Calculations on orthorhombic B₂Cl₄ (diboron tetrachloride) (space group Pbca) with r2SCAN+rVV10 yield an electrons per atom (filled shells, B 2p) of 2.1, an electrons per atom (filled shells, Cl 3p) of 5.2 and a band centre from the valence band top (filled shells, Cl 3p) of -2.30 eV.

Calculations on tetragonal Ta-W-Cr compound TaW₄Cr (space group P4/mmm) with r2SCAN yield an electrons per atom (filled shells, Ta 5d) of 4.0, a band centre from the Fermi level (filled shells, Ta 5d) of -2.59 eV, an electrons per atom (filled shells, W 5d) of 4.9, a band centre from the Fermi level (filled shells, W 5d) of -2.82 eV, an electrons per atom (filled shells, Cr 3d) of 5.2 and a band centre from the Fermi level (filled shells, Cr 3d) of -2.17 eV.

With r2SCAN, we obtain for monoclinic lanthanum rhodium gold oxide (La₃RhAuO) (space group P2₁/m) an electrons per atom (filled shells, La 5d) of 1.8, a band centre from the Fermi level (filled shells, La 5d) of -2.60 eV, an electrons per atom (filled shells, La 4f) of 0.2, a band centre from the Fermi level (filled shells, La 4f) of -2.79 eV, an electrons per atom (filled shells, Rh 4d) of 8.4 and a band centre from the Fermi level (filled shells, Rh 4d) of -2.54 eV.

Calculations on trigonal lithium strontium plutonium chloride (LiSrPuCl₆) (space group P3̄1c) with r2SCAN+U yield an electrons per atom (filled shells, Pu 6d) of 1.8, an electrons per atom (filled shells, Pu 5f) of 5.2, a band centre from the valence band top (filled shells, Pu 5f) of -0.55 eV, an electrons per atom (filled shells, Cl 3p) of 5.6 and a band centre from the valence band top (filled shells, Cl 3p) of -2.74 eV.

Calculations on monoclinic bismuth gallium telluride (BiGaTe) (space group Pm) with r2SCAN+rVV10 yield an electrons per atom (filled shells, Bi 6s) of 1.8, a band centre from the valence band top (filled shells, Bi 6s) of -10.38 eV, an electrons per atom (filled shells, Bi 6p) of 3.1, a band centre from the valence band top (filled shells, Bi 6p) of -2.02 eV, an electrons per atom (filled shells, Ga 4s) of 1.2 and a band centre from the valence band top (filled shells, Ga 4s) of -6.48 eV.

With r2SCAN, we obtain for La8Ir3PdAu4 (space group R-3m) an electrons per atom (filled shells, La 5d) of 2.1, a band centre from the Fermi level (filled shells, La 5d) of -2.54 eV, an electrons per atom (filled shells, La 4f) of 0.2, a band centre from the Fermi level (filled shells, La 4f) of -2.28 eV, an electrons per atom (filled shells, Ir 5d) of 8.1 and a band centre from the Fermi level (filled shells, Ir 5d) of -2.56 eV.

Calculations on FeAu2ScO6 (space group C2/c) with r2SCAN+U yield an electrons per atom (filled shells, O 2p) of 5.0 and a band centre from the valence band top (filled shells, O 2p) of -3.27 eV.

With r2SCAN, we obtain for orthorhombic La-Pd-In compound La₂Pd₄In₃ (space group Cmce) an electrons per atom (filled shells, La 5d) of 2.0, a band centre from the Fermi level (filled shells, La 5d) of -2.53 eV, an electrons per atom (filled shells, La 4f) of 0.2, a band centre from the Fermi level (filled shells, La 4f) of -2.09 eV, an electrons per atom (filled shells, Pd 4d) of 9.3 and a band centre from the Fermi level (filled shells, Pd 4d) of -3.27 eV.